Computed values

At the r2SCAN level, SrAu3Ge [P4/nmm] shows a free-carrier plasma frequency of 5.11 eV, a root-mean-square Fermi velocity of 7.22 ×10⁵ m/s, a bulk resistivity × electron mean free path of 14.7 ×10⁻¹⁶ Ω m², a plasma frequency along the direction where it is lowest of 4.77 eV, a Drude plasma energy (maximum over directions) of 5.74 eV and an electrical resistivity times electron mean free path (ρ·λ) for transport along the best axis of 11.6 ×10⁻¹⁶ Ω m².

At the r2SCAN level, CuAu6In2 [P42/mnm] shows a free-carrier plasma frequency of 6.69 eV, a root-mean-square Fermi velocity of 11.1 ×10⁵ m/s, a bulk resistivity × electron mean free path of 13.1 ×10⁻¹⁶ Ω m², a plasma frequency along the direction where it is lowest of 6.67 eV, a Drude plasma energy (maximum over directions) of 6.73 eV and an electrical resistivity times electron mean free path (ρ·λ) for transport along the best axis of 12.9 ×10⁻¹⁶ Ω m².

According to r2SCAN, Tm2Pd2Pb [P4/mbm] has a free-carrier plasma frequency of 4.52 eV, a root-mean-square Fermi velocity of 5.89 ×10⁵ m/s, a bulk resistivity × electron mean free path of 15.5 ×10⁻¹⁶ Ω m², a plasma frequency along the direction where it is lowest of 3.84 eV, a Drude plasma energy (maximum over directions) of 5.63 eV and an electrical resistivity times electron mean free path (ρ·λ) for transport along the best axis of 11.6 ×10⁻¹⁶ Ω m².

According to r2SCAN, La2PdZn4Ge3 [P-4m2] has a free-carrier plasma frequency of 3.52 eV, a root-mean-square Fermi velocity of 4.97 ×10⁵ m/s, a bulk resistivity × electron mean free path of 22.0 ×10⁻¹⁶ Ω m², a plasma frequency along the direction where it is lowest of 2.29 eV, a Drude plasma energy (maximum over directions) of 3.99 eV and an electrical resistivity times electron mean free path (ρ·λ) for transport along the best axis of 17.9 ×10⁻¹⁶ Ω m².

According to r2SCAN, Zr2FeIr3Si4 [P-4m2] has a free-carrier plasma frequency of 2.72 eV, a root-mean-square Fermi velocity of 3.28 ×10⁵ m/s, a bulk resistivity × electron mean free path of 23.9 ×10⁻¹⁶ Ω m², a plasma frequency along the direction where it is lowest of 1.83 eV, a Drude plasma energy (maximum over directions) of 3.07 eV and an electrical resistivity times electron mean free path (ρ·λ) for transport along the best axis of 19.2 ×10⁻¹⁶ Ω m².

At the r2SCAN level, MgNiB4 [Cmmm] shows a free-carrier plasma frequency of 3.75 eV, a root-mean-square Fermi velocity of 3.94 ×10⁵ m/s, a bulk resistivity × electron mean free path of 15.3 ×10⁻¹⁶ Ω m², a plasma frequency along the direction where it is lowest of 2.72 eV, a Drude plasma energy (maximum over directions) of 4.32 eV and an electrical resistivity times electron mean free path (ρ·λ) for transport along the best axis of 11.7 ×10⁻¹⁶ Ω m².

At the r2SCAN level, Ca2Mg3Rh [R-3m] shows a free-carrier plasma frequency of 3.17 eV, a root-mean-square Fermi velocity of 5.69 ×10⁵ m/s, a bulk resistivity × electron mean free path of 30.6 ×10⁻¹⁶ Ω m², a plasma frequency along the direction where it is lowest of 3.01 eV, a Drude plasma energy (maximum over directions) of 3.24 eV and an electrical resistivity times electron mean free path (ρ·λ) for transport along the best axis of 29.6 ×10⁻¹⁶ Ω m².

At the r2SCAN level, NbPd4Cu5 [P-1] shows a free-carrier plasma frequency of 3.46 eV, a root-mean-square Fermi velocity of 3.63 ×10⁵ m/s, a bulk resistivity × electron mean free path of 16.2 ×10⁻¹⁶ Ω m², a plasma frequency along the direction where it is lowest of 2.96 eV, a Drude plasma energy (maximum over directions) of 4.08 eV and an electrical resistivity times electron mean free path (ρ·λ) for transport along the best axis of 11.9 ×10⁻¹⁶ Ω m².

At the r2SCAN level, HfTiNbRh [P4mm] shows a free-carrier plasma frequency of 4.75 eV, a root-mean-square Fermi velocity of 3.72 ×10⁵ m/s, a bulk resistivity × electron mean free path of 9.00 ×10⁻¹⁶ Ω m², a plasma frequency along the direction where it is lowest of 3.28 eV, a Drude plasma energy (maximum over directions) of 5.34 eV and an electrical resistivity times electron mean free path (ρ·λ) for transport along the best axis of 7.44 ×10⁻¹⁶ Ω m².

According to r2SCAN, SrMnAuP [P4/nmm] has a free-carrier plasma frequency of 2.26 eV, a root-mean-square Fermi velocity of 3.27 ×10⁵ m/s, a bulk resistivity × electron mean free path of 41.7 ×10⁻¹⁶ Ω m², a plasma frequency along the direction where it is lowest of 0.89 eV, a Drude plasma energy (maximum over directions) of 2.70 eV and an electrical resistivity times electron mean free path (ρ·λ) for transport along the best axis of 31.3 ×10⁻¹⁶ Ω m².

According to r2SCAN, FeNi9Ge2 [P4/mmm] has a free-carrier plasma frequency of 2.49 eV, a root-mean-square Fermi velocity of 2.45 ×10⁵ m/s, a bulk resistivity × electron mean free path of 26.1 ×10⁻¹⁶ Ω m², a plasma frequency along the direction where it is lowest of 2.07 eV, a Drude plasma energy (maximum over directions) of 2.68 eV and an electrical resistivity times electron mean free path (ρ·λ) for transport along the best axis of 23.1 ×10⁻¹⁶ Ω m².

At the r2SCAN level, CaZrFe2Si2C [Cm] shows a free-carrier plasma frequency of 1.24 eV, a root-mean-square Fermi velocity of 1.56 ×10⁵ m/s, a bulk resistivity × electron mean free path of 53.5 ×10⁻¹⁶ Ω m², a plasma frequency along the direction where it is lowest of 0.99 eV, a Drude plasma energy (maximum over directions) of 1.37 eV and an electrical resistivity times electron mean free path (ρ·λ) for transport along the best axis of 45.5 ×10⁻¹⁶ Ω m².